La5IrAg2 (space group Pbam) | r2SCAN | electric field gradient V$_{zz}$ at Ag 4.77 ×10²¹ V/m² | asymmetry parameter of the electric field gradient at Ag 0.57
bismuth scandium fluoride BiScF$_{6}$ (space group No. 148) | r2SCAN | electric field gradient V$_{zz}$ at Bi -1.71 ×10²¹ V/m² | asymmetry parameter of the electric field gradient at Bi 0.00 | absolute value of the nuclear quadrupole coupling constant of bismuth 17.5 MHz | highest zero-field quadrupole resonance frequency of the Bi nuclei 2.91 MHz | electric field gradient V$_{zz}$ at Sc -0.29 ×10²¹ V/m² | asymmetry parameter of the electric field gradient at Sc 0.00
MgAg5Au5 (space group P-1) | r2SCAN | electric field gradient V$_{zz}$ at Mg 0.82 ×10²¹ V/m² | asymmetry parameter of the electric field gradient at Mg 0.74 | absolute value of the nuclear quadrupole coupling constant of magnesium 3.93 MHz | highest zero-field quadrupole resonance frequency of the Mg nuclei 1.08 MHz
La2Ag3 (space group I4/mmm) | r2SCAN | electric field gradient V$_{zz}$ at La -4.77 ×10²¹ V/m² | asymmetry parameter of the electric field gradient at La 0.00 | absolute value of the nuclear quadrupole coupling constant of lanthanum 23.8 MHz | highest zero-field quadrupole resonance frequency of the La nuclei 5.09 MHz